Simulation summary

| compound | space group | system | method | remark | result | measured |
|---|---|---|---|---|---|---|
| RhGaCuS₄ | P4₁22 | - | DFT (r2SCAN) | - | energy above hull 61 meV/atom; cohesive energy 4.02 eV/atom; states at Fermi level 0.88 per eV per atom; unenhanced Sommerfeld coefficient 14.49 mJ/(mol K²); density 4.98 g/cm³ | - |
| CuLuO₃ | R3̄c | - | PBEsol+DMFT | - | electronic heat capacity coefficient γ 4.395 mJ/(mol K²) | - |
| Li₂B₂O₈H₄ | P2₁/c | - | r2SCAN+rVV10 | - | isochoric heat capacity (50 K) 19 J/(mol K); isochoric heat capacity (100 K) 59 J/(mol K); isochoric heat capacity (200 K) 141 J/(mol K); isochoric heat capacity (298 K) 203 J/(mol K); isochoric heat capacity (600 K) 301 J/(mol K); isochoric heat capacity (1000 K) 344 J/(mol K) | - |
| amorphous 40Al₂O₃·13.8Ta₂O₅·26.2TiO₂·20SiO₂ | - | - | r2SCAN+rVV10 | a learned potential made the glass | vibrational entropy at 300 K 1.84 k_B per atom; zero-point energy 86.3 meV/atom | - |
| Co2PdSi2 | P4/mbm | (100) surface, 6.6 Å film | PBEsol+DMFT | - | electronic heat capacity coefficient γ 18.520 mJ/(mol K²) | - |
| BiInMnHf₆ | P6̄ | - | PBEsol+DMFT | - | electronic heat capacity coefficient γ 22.716 mJ/(mol K²) | - |
| Cs4ZrO4 | P21/c | - | r2SCAN+rVV10 | - | isochoric heat capacity (50 K) 95.4 J/(mol K); isochoric heat capacity (100 K) 144.9 J/(mol K); isochoric heat capacity (200 K) 183.6 J/(mol K); isochoric heat capacity (298 K) 200.7 J/(mol K); isochoric heat capacity (600 K) 216.9 J/(mol K); isochoric heat capacity (1000 K) 221.4 J/(mol K) | - |
| YZn6Ga2 | P4/mmm | - | DFT (r2SCAN) | - | energy above hull 48 meV/atom; cohesive energy 2.32 eV/atom; states at Fermi level 0.21 per eV per atom; unenhanced Sommerfeld coefficient 4.41 mJ/(mol K²); density 7.03 g/cm³ | - |
| Ga₂AuCa | Cmcm | - | DFT (r2SCAN) | - | energy above hull 8 meV/atom; cohesive energy 3.43 eV/atom; states at Fermi level 0.27 per eV per atom; unenhanced Sommerfeld coefficient 2.56 mJ/(mol K²); density 8.00 g/cm³; formation energy with spin-orbit coupling -0.650 eV/atom | - |
| Zr3Ag2In4 | C2/m | - | DFT (r2SCAN) | - | energy above hull 63 meV/atom; cohesive energy 3.87 eV/atom; states at Fermi level 0.41 per eV per atom; unenhanced Sommerfeld coefficient 8.73 mJ/(mol K²); density 8.30 g/cm³ | - |
| Ti₂VS₃Se₃ | P3m1 | - | PBEsol+DMFT | - | electronic heat capacity coefficient γ 18.936 mJ/(mol K²) | - |
| Pd₉Si₂ | Pnma | - | DFT (r2SCAN) | - | energy above hull 0.0 meV/atom; cohesive energy 4.65 eV/atom; states at Fermi level 0.42 per eV per atom; unenhanced Sommerfeld coefficient 10.9 mJ/(mol K²); density 10.52 g/cm³ | density = 10.65 g/cm³ (orthorhombic) |